{"formula": "yttrium monochloride", "sg": "F-43m", "xc": "r2SCAN+rVV10", "unit cell volume [Å³]": 236.6, "number of formula units Z": 4}
{"formula": "ordered Cd0.5Zn0.5Se0.5Te0.5", "sg": "P3m1", "xc": "MACE-MPA-0+D3(BJ) (machine-learned potential)", "unit cell volume (4 atoms) [Å³]": 114.7, "volume per atom [Å³]": 28.69}
{"formula": "Ag2ZnSiS4", "sg": "Pc", "xc": "r2SCAN+D3(BJ)", "unit cell volume [Å³]": 327.5, "number of formula units Z": 2}
{"formula": "CoWO3F", "sg": "P21/c", "xc": "PBE+U", "cell volume [Å³]": 278.6, "number of atoms in the cell": 24, "volume per atom [Å³]": 11.61}
{"formula": "KLiTe", "sg": "P4/nmm", "xc": "r2SCAN+rVV10", "cell volume [Å³]": 176.5, "number of formula units Z": 2}
{"formula": "Ba2Cr2N5", "sg": "R-3m", "xc": "r²SCAN", "cell volume (hexagonal axes) [Å³]": 435.8, "number of formula units Z": 3}
{"formula": "4H-tin(IV) selenide", "sg": "P63mc", "xc": "optB86b-vdW", "unit-cell volume [Å³]": 157.1, "number of formula units Z": 2, "volume per atom [Å³]": 26.18}
{"formula": "ZrMo5N6", "sg": "C2/m", "xc": "r²SCAN", "unit cell volume [Å³]": 249.0, "number of atoms in the cell": 24}
{"formula": "LuCuO3", "sg": "R3c", "xc": "r2SCAN+U", "conventional cell volume (hexagonal axes) [Å³]": 324.9, "number of formula units Z": 6}
{"formula": "Mo3Mn", "sg": "P4/nmm", "xc": "r²SCAN", "conventional cell volume (8 atoms) [Å³]": 121.8, "volume per atom [Å³]": 15.22}
{"formula": "Cu3In2Sb4", "sg": "P3", "xc": "r2SCAN+rVV10", "unit-cell volume [Å³]": 1846, "number of formula units Z": 8}
{"formula": "ScGa2AlN4", "sg": "Cmm2", "xc": "MACE-MPA-0 (machine-learned potential)", "unit cell volume [Å³]": 476.4, "number of formula units Z": 6}
{"formula": "Cd4SSe3", "sg": "Amm2", "xc": "PET-OMat-S (machine-learned potential)", "cell volume [Å³]": 462.8, "number of formula units Z": 2}
{"formula": "Th3GeS2", "sg": "I4/mmm", "xc": "GGA-PBE", "unit cell volume [Å³]": 300.5, "number of atoms in the cell": 12}
{"formula": "Pb2SeCl2", "sg": "P-3m1", "xc": "r2SCAN+rVV10", "conventional cell volume [Å³]": 146.9, "number of atoms in the cell": 5}
{"formula": "thallium gallium telluride", "sg": "I4/mcm", "xc": "r2SCAN+rVV10", "volume of the unit cell (Z = 4) [Å³]": 477.6}
{"formula": "InAl4Sb4As", "sg": "I-4", "xc": "rSCAN", "unit-cell volume [Å³]": 577.0, "number of atoms in the cell": 20}
{"formula": "HgZnO2", "sg": "R-3m", "xc": "r²SCAN", "unit cell volume (hexagonal axes) [Å³]": 161.4, "number of formula units Z": 3}
{"formula": "Rb5ErBr8", "sg": "C2/m", "xc": "r2SCAN+rVV10", "cell volume V [Å³]": 1135, "number of formula units Z": 2}
{"formula": "CoNi4", "sg": "Immm", "xc": "HISS", "remark": "doubtful: the cell isn't fully relaxed", "volume of the unit cell (Z = 2) [Å³]": 122.4}
{"formula": "Ca2Rh5AlP2", "sg": "P4/mbm", "xc": "r²SCAN", "unit cell volume [Å³]": 313.0, "number of formula units Z": 2}
{"formula": "ordered Sn0.25Ge0.625Si0.125", "sg": "Pm", "xc": "PET-OMAD-S (machine-learned potential)", "cell volume [Å³]": 402.1, "number of atoms in the cell": 16, "volume per atom [Å³]": 25.13}
{"formula": "NbTiReWS8", "sg": "Pmm2", "xc": "r2SCAN+D3(BJ)", "conventional cell volume [Å³]": 220.2, "number of atoms in the cell": 12, "volume per atom [Å³]": 18.35}
{"formula": "Ca2PdAu", "sg": "Fm-3m", "xc": "r²SCAN", "unit-cell volume [Å³]": 361.1, "number of atoms in the cell": 16, "volume per atom [Å³]": 22.57}
{"formula": "Li2CdSiS4", "sg": "I-4", "xc": "GGA-PBE", "unit cell volume (16 atoms) [Å³]": 340.1}
{"formula": "Sr2Gd2O5", "sg": "R-3m", "xc": "r²SCAN", "volume of the unit cell (hexagonal axes, Z = 3) [Å³]": 420.7}
{"formula": "dibarium nitride", "sg": "R-3m", "xc": "PBE+D3(BJ)", "unit cell volume (hexagonal axes) [Å³]": 307.5, "number of atoms in the cell": 9, "volume per atom [Å³]": 34.17}
{"formula": "LaAu2ZnSb", "sg": "P4/nmm", "xc": "MACE-MPA-0 (machine-learned potential)", "cell volume [Å³]": 231.7, "number of formula units Z": 2, "volume per atom [Å³]": 23.17}
{"formula": "BaAl2HfO6", "sg": "P4/mmm", "xc": "GGA-PBE", "unit cell volume (Z = 1) [Å³]": 107.7, "volume per atom [Å³]": 10.77}
{"formula": "NaNbN2", "sg": "I-42d", "xc": "r²SCAN", "cell volume (16 atoms) [Å³]": 249.4, "volume per atom [Å³]": 15.59}
{"formula": "Pd5Bi2", "sg": "C2/m", "xc": "r2SCAN+rVV10", "conventional cell volume (28 atoms) [Å³]": 497.3}
{"formula": "SiSn", "sg": "P-6m2", "xc": "WC", "cell volume V [Å³]": 107.3, "number of formula units Z": 2}